When AlCo2Ta (P4/mmm, no. 123) is calculated with SevenNet-0 (machine-learned potential), the unit-cell volume is 52.05 Å³ and the number of atoms in the cell is 4.

We ran PBEsol on Ru3CoY2P4 (C222, no. 21) and found that its unit cell volume is 295.4 Å³ and its number of formula units Z is 2.

We ran PBEsol on PdAg2H4 (I4/mmm, no. 139) and found that its volume of the conventional unit cell is 143.7 Å³, its number of atoms in the cell is 14 and its volume per atom is 10.27 Å³.

We ran r2SCAN+rVV10 on ThAgCsSe3 (Cmcm, no. 63) and found that its unit-cell volume (24 atoms) is 747.1 Å³.

We ran MACE-MPA-0 (machine-learned potential) on Mo3Se2S2 (C2/m, no. 12) and found that its conventional cell volume is 244.9 Å³ and its number of atoms in the cell is 14.

When Pt8Nb3Hf (Immm, no. 71) is calculated with PBEsol, the unit-cell volume (24 atoms) is 388.1 Å³ and the volume per atom is 16.17 Å³.

When InGa2AlP4 (P-42m) is calculated with GFN1-xTB (tight binding), the unit-cell volume is 182.9 Å³ and the number of atoms in the cell is 8.

We ran r2SCAN+D3 on K3NaSn3Se8 (P4/nbm) and found that its conventional cell volume (Z = 2) is 899.1 Å³ and its volume per atom is 29.97 Å³.